DFT results

* ZnBeSi2N4 [I-4]: r²SCAN (remark: signs depend on the cell's orientation) piezoelectric constant d14 0.4 pC/N, piezoelectric constant d15 0.8 pC/N, piezoelectric constant d31 0.5 pC/N, piezoelectric constant d36 0.5 pC/N
* monoclinic MgTiSiO5 [Cc]: r²SCAN (remark: signs depend on the cell's orientation) piezoelectric constant d11 -7.5 pC/N, piezoelectric constant d12 -7.6 pC/N, piezoelectric constant d13 27.9 pC/N, piezoelectric constant d15 -18.5 pC/N, piezoelectric constant d24 -2.7 pC/N, piezoelectric constant d26 -1.4 pC/N
* chalcopyrite CaGeN2: r²SCAN (remark: signs depend on the cell's orientation) piezoelectric constant d14 6.4 pC/N, piezoelectric constant d36 228 pC/N
* monoclinic BiWSbO6 [C2]: r²SCAN (remark: signs depend on the cell's orientation) piezoelectric constant d14 15.9 pC/N, piezoelectric constant d16 -16.4 pC/N, piezoelectric constant d21 10.9 pC/N, piezoelectric constant d22 -45.7 pC/N, piezoelectric constant d23 -13.6 pC/N, piezoelectric constant d25 -6.9 pC/N
* orthorhombic gallium(III) phosphate [C222_1]: r²SCAN (remark: signs depend on the cell's orientation) piezoelectric constant d14 -7.1 pC/N, piezoelectric constant d25 -7.3 pC/N, piezoelectric constant d36 -3.2 pC/N
* monoclinic Sr2Ti6O11N2 [Cm]: r²SCAN (remark: signs depend on the cell's orientation) piezoelectric constant d31 -0.1 pC/N, piezoelectric constant d32 0.7 pC/N, piezoelectric constant d33 1.5 pC/N, piezoelectric constant d35 -12.7 pC/N
* orthorhombic ZnAlON [Pca2_1]: r²SCAN (remark: signs depend on the cell's orientation) piezoelectric constant d15 -4.9 pC/N, piezoelectric constant d24 -5.7 pC/N, piezoelectric constant d31 -2.7 pC/N, piezoelectric constant d32 -3.1 pC/N, piezoelectric constant d33 5.2 pC/N
* orthorhombic MgHgSe2 [Pmn2_1]: r2SCAN+rVV10 and r2SCAN (remark: signs depend on the cell's orientation) piezoelectric constant d15 -18.6 pC/N, piezoelectric constant d24 -19.2 pC/N, piezoelectric constant d31 -6.8 pC/N, piezoelectric constant d32 -2.9 pC/N, piezoelectric constant d33 8.7 pC/N
* tetragonal SrCaCr2O8 [I-4m2]: r²SCAN (remark: signs depend on the cell's orientation) piezoelectric constant d15 3.9 pC/N, piezoelectric constant d31 0.3 pC/N
* tetragonal FeGa2Se4 [P-42m]: r2SCAN and PBEsol+U (remark: signs depend on the cell's orientation) piezoelectric constant d14 0.6 pC/N, piezoelectric constant d36 -2.5 pC/N